Simulation summary

Calculations on Cu₂FeSiS₄ (No. 121) with HSE (remark: not the ground state) yield a total spin moment per formula unit of 4.0 μB. Calculations on Sr₂Sn intermetallic (No. 62) with HSE06+D3 yield a total magnetic moment per formula unit of 0.00 μB. With r2SCAN+U, we obtain for CsFeO2 (P6322) a magnetic moment of 0.00 μB per formula unit. With r²SCAN, we obtain for MgZnSiTe4 (I-4) a total spin moment of 0.00 μB/formula unit. Calculations on Ba₂Sr₆PtIn intermetallic (No. 225) with r²SCAN yield a total spin moment per formula unit of 0.35 μB. With r2SCAN+rVV10, we obtain for palladium gold gallium oxide (Pd₂AuGaO₅) (No. 12) a total spin moment per formula unit of 0.14 μB. Calculations on Ni₅Rh₄Pt intermetallic (No. 88) with r²SCAN yield a total magnetic moment of 8.49 μB/formula unit. With GGA-PBE, we obtain for copper thiochromite (No. 10) a magnetic moment per formula unit of 0.00 μB. Calculations on gallium ruthenium oxide (Ga₂RuO₆) (No. 33) with r²SCAN yield a net magnetic moment of 0.00 μB/formula unit. Calculations on lithium palladium germanide (Li₂PdGe) (No. 216) with r²SCAN yield a total magnetic moment of 0.00 μB per formula unit. With HSE, we obtain for rubidium copper gallium fluoride (Rb₂CuGaF₆) (No. 225) a magnetic moment per formula unit of 0.00 μB. With r2SCAN+U+rVV10, we obtain for YTiAsO₆ (No. 149) a magnetic moment of 0.00 μB per formula unit.